We ran HSE on LiCaGaF₆ [P312] and found that its conventional cell volume (Z = 1) is 110.5 Å³.

When CaCd₁₅Ge₁₅SiAs₃₂ [P1] is calculated with HSEsol, the conventional cell volume (Z = 1) is 1587 Å³.